Calculated properties

formula; symmetry; case; functional; remark; result
IGZO; P2/m; complex of antisite zinc on the gallium sublattice and antisite gallium on the zinc sublattice, an ordered alloy; HSE06; -; "net spin moment (charge +1) 1 μB; net spin moment (charge 0) 0 μB"
α-alumina; -; complex of a vacancy on the oxygen sublattice and germanium substituting for aluminum; HSE06; Ge_Al–v_O can rearrange into a lower defect; "net spin moment (charge +3) 0 μB; net spin moment (charge +1) 0 μB; net spin moment (charge 0) 1 μB; net spin moment (charge -1) 0 μB; net spin moment (charge -2) 1 μB"
zinc-blende GaAs; F-43m; Ga on As's site next to O on As's site; HSE06; -; "net spin moment (charge 0) 1 μB; net spin moment (charge -1) 0 μB"
monoclinic hafnium oxide; P2_1/c; complex of a nitrogen interstitial and sulfur substituting for oxygen; HSE06; "S_O–N_i(-3) may not be converged; S_O–N_i can rearrange into a lower defect; a level of S_O–N_i may be missing"; net spin moment (charge -3) 0 μB
zinc-blende gallium phosphide; -; complex of silicon substituting for gallium and silicon substituting for gallium; HSE06; -; "net spin moment (charge +2) 0 μB; net spin moment (charge +1) 1 μB; net spin moment (charge 0) 0 μB"
alpha-quartz silica; -; complex of aluminum substituting for silicon and aluminum substituting for silicon; HSE06; -; net spin moment (charge -2) 0 μB
4H-SiC; P63mc; B on C's site next to P on C's site; HSE06; -; "net spin moment (charge +1) 1 μB; net spin moment (charge 0) 0 μB"
ordered Hf0.5Zr0.5O2; Pc; complex of magnesium substituting for hafnium and lanthanum substituting for zirconium, an ordered alloy; HSE06; "the host may rearrange around La_Zr–Mg_Hf(+2); another spin is within 0.1 eV"; net spin moment (charge +2) 1 μB
rutile TiO2; P42/mnm; F on O's site next to Mg on Ti's site; HSE06; "sensitive to the host's soft mode; the host may rearrange around F_O–Mg_Ti(+1)"; net spin moment (charge +1) 0 μB
cubic diamond (carbon); -; complex of a substitutional boron dopant and a substitutional boron dopant; HSE06; -; "net spin moment (charge 0) 0 μB; net spin moment (charge -1) 1 μB; net spin moment (charge -2) 0 μB"
wurtzite aluminum nitride; P6_3mc; complex of a vacancy on the aluminum sublattice and carbon substituting for nitrogen; HSE06; C_N–v_Al can rearrange into a lower defect; "net spin moment (charge -2) 0 μB; net spin moment (charge -3) 1 μB"
beta-silicon nitride; P6_3/m; complex of antisite silicon on the nitrogen sublattice and hafnium substituting for silicon; HSE06; Hf_Si–Si_N(+3) may not be converged; net spin moment (charge +3) 0 μB
cubic boron arsenide; F-43m; hydrogen interstitial; HSE06; -; "net spin moment (charge +1) 0 μB; net spin moment (charge 0) 1 μB; net spin moment (charge -1) 0 μB"
MgO; Fm-3m; B on Mg's site next to Ti on Mg's site; HSE06; B_Mg–Ti_Mg can rearrange into a lower defect; "net spin moment (charge +3) 0 μB; net spin moment (charge +2) 1 μB; net spin moment (charge +1) 2 μB; net spin moment (charge -1) 2 μB"
rhombohedral LaAlO3; R-3c; Mg on Al's site next to a vacancy of Al; HSE06; "the host may rearrange around Mg_Al–v_Al(0); a level of Mg_Al–v_Al may be missing"; net spin moment (charge 0) 0 μB
zinc-blende cadmium telluride; F-43m; fluorine substituting for tellurium; HSE06; -; "net spin moment (charge +1) 0 μB; net spin moment (charge -1) 0 μB"